Simulation summary

formula & space group & theory & remark & energy difference ΔE with respect to the R3m arrangement having 40% dissimilar-atom pairs [meV/atom] \\
\hline
ZrTeFI & Pm & vdW-DF3-opt1 & doubtful: it includes the strain energy of another functional's geometry & 11.86 \\